{"compound": "VFeCo4Ga2", "space_group": "P4/mmm", "method": "r²SCAN", "total magnetization [μB per formula unit]": 0.00}
{"compound": "Gd3NTe3", "space_group": "P21/c", "method": "r2SCAN+rVV10", "magnetic moment [μB/formula unit]": 0.00}
{"compound": "CoTi", "space_group": "Pm-3m", "method": "PBEsol", "remark": "doubtful", "magnetic moment per formula unit [μB]": 0.6}
{"compound": "NpAl2Ge", "space_group": "P4/mmm", "method": "r²SCAN", "magnetic moment [μB/formula unit]": 0.00}
{"compound": "HfBe", "space_group": "Pm-3m", "method": "r2SCAN+rVV10", "magnetic moment [μB per formula unit]": 0.00}
{"compound": "BaCuP", "space_group": "P63/mmc", "method": "r2SCAN+rVV10", "total magnetization [μB per formula unit]": 0.00}
{"compound": "Hf2FeSi", "space_group": "Pmmn", "method": "r²SCAN", "remark": "another spin order may be lower", "magnetic moment [μB per formula unit]": 1.28}
{"compound": "LiCu2VO4", "space_group": "Pmn21", "method": "r²SCAN", "magnetic moment per formula unit [μB]": 0.00}
{"compound": "PbMgTeO6", "space_group": "P312", "method": "r²SCAN", "total spin moment [μB/formula unit]": 0.00}
{"compound": "TiNbB4", "space_group": "Immm", "method": "r²SCAN", "total magnetization [μB per formula unit]": 0.00}
{"compound": "NiAl2Se", "space_group": "R-3m", "method": "r²SCAN", "net magnetic moment [μB per formula unit]": 0.00}
{"compound": "Ba6Sb3O2", "space_group": "I4/mmm", "method": "rev-vdW-DF2", "total spin moment [μB/formula unit]": 0.00}